First-principles data

[DFT (r2SCAN)] MnNi2Pd (P4/mmm): bulk modulus K = 177 GPa
[r2SCAN+rVV10] orthorhombic Ba₂InTiSe₅ (Cmc2₁): Bader volume averaged over Ba sites = 26.6 Å3, Bader volume averaged over In sites = 19.7 Å3, Bader volume averaged over Ti sites = 11.9 Å3, Bader volume averaged over Se sites = 33.7 Å3